Simulation summary

[r2SCAN+rVV10] K4PtTe2 [R-3m]: magnetic moment per formula unit = 0.00 μB
[r2SCAN+rVV10] CsSe₅Ta₂₀Te₃ [Cm, No. 8]: magnetic moment per formula unit = 0.00 μB
[r2SCAN+U] LaMnF6 [P4/nmm]: magnetic moment per formula unit = 0.00 μB
[r2SCAN+D3] BeCH4Cl2 [Ama2]: magnetic moment per formula unit = 0.00 μB
[DFT-r2SCAN] BeCuPd₂ [P4/mmm, No. 123]: magnetic moment per formula unit = 0.00 μB
[DFT-r2SCAN] CoRh12Ir3 [P4/mmm]: magnetic moment per formula unit = 0.00 μB
[r2SCANh] Bi₁₆Mg₇O₄₈Pt [Fmmm, No. 69]: magnetic moment per formula unit = 0.00 μB
[r2SCANh] β-zinc phosphate [P2₁/c, No. 14]: magnetic moment per formula unit = 0.00 μB
[DFT-r2SCAN] CdSSeZn [I2₁2₁2₁, No. 24]: magnetic moment per formula unit = 0.00 μB
[DFT-PBE] Ce₃PPb [Pm3̄m, No. 221]: magnetic moment per formula unit = 2.58 μB
[DFT-r2SCAN] Ba2La2Si2O9 [P21/c]: magnetic moment per formula unit = 0.00 μB
[DFT-HSE06] LuNa₂O₄Y [C2/c, No. 15]: magnetic moment per formula unit = 0.00 μB
[DFT-r2SCAN] 2H-chromium disulfide: magnetic moment per formula unit = 0.00 μB
[DFT-r2SCAN] Cd₃F₈I₆Si₂ [P3̄, No. 147]: magnetic moment per formula unit = 0.00 μB
[DFT-r2SCAN] garnet-type calcium scandium germanate: magnetic moment per formula unit = 0.00 μB
[r2SCAN+U] CuO₇Ta₂Zn [Pca2₁, No. 29]: magnetic moment per formula unit = 0.00 μB
[r2SCAN+U] FeLi₄O₄ [P1̄, No. 2]: magnetic moment per formula unit = 0.00 μB
[DFT-r2SCAN] CoMgMn₄O₈ [F222, No. 22] (remark: another spin order may be lower): magnetic moment per formula unit = 3.00 μB
[PBE+U] NaAgCr3O7 [Fmmm] (remark: another spin order may be lower): magnetic moment per formula unit = 6.0 μB
[DFT-PBE] Rh5Co2Zn5C3 [Pmma]: magnetic moment per formula unit = 0.00 μB
[TASK] Co₂Ga₂IrMn₂Pd [P4̄m2, No. 115] (remark: another spin order may be lower): magnetic moment per formula unit = 10.08 μB
[DFT-r2SCAN] Cr₂NaO₈Rh₃ [R3m, No. 160]: magnetic moment per formula unit = 0.00 μB
[DFT-PBE] B₁₂C₂Mn [Imma, No. 74]: magnetic moment per formula unit = 0.00 μB
[optB86b-vdW] AlCo₆Rh [P6̄m2, No. 187] (remark: another spin order may be lower): magnetic moment per formula unit = 8.88 μB